First-principles data

IrPt2 [P-3m1] / DFT (PBEsol) / cell volume V 44.10 Å³ / number of formula units Z 1
Ti2In2N [R-3m, rhombohedral] / r2SCAN meta-GGA / cell volume V (hexagonal axes) 246.7 Å³ / number of atoms in the cell 15
NaRaBO3 [C2/m] / r2SCAN meta-GGA / cell volume V (Z = 4) 342.0 Å³ / volume per atom 14.25 Å³
zirconium(IV) sulfide (ZrS2) [P42/nmc, tetragonal] / DFT (PBE) / cell volume V 124.8 Å³ / number of atoms in the cell 6
MgCd2O3 [Cmc21, orthorhombic] / HSE06 hybrid DFT / cell volume V 350.4 Å³ / number of atoms in the cell 24 / volume per atom 14.60 Å³
SnBi [Cmce, orthorhombic] / RPBE / cell volume V (Z = 8) 511.0 Å³ / volume per atom 31.94 Å³
Pb3GeTe8 [P422, tetragonal] / PET-MAD-S 1.6 (machine-learned potential) / cell volume V (12 atoms) 387.6 Å³
YScTe [P4/nmm] / optB88-vdW / cell volume V 151.5 Å³ / number of formula units Z 2
delafossite CuInO2 [R-3m] / HSE06 hybrid DFT / cell volume V (hexagonal axes) 164.6 Å³ / number of formula units Z 3
BaCu2Se2 [I41/amd, tetragonal] / LC-ωPBE / cell volume V 557.4 Å³ / number of atoms in the cell 20
tetragonal palladium monoxide [P42/mmc, tetragonal] / optB86b-vdW / cell volume V (Z = 2) 50.29 Å³
rutile-type silicon dioxide / rigid-ion Morse (force field) / cell volume V (6 atoms) 50.12 Å³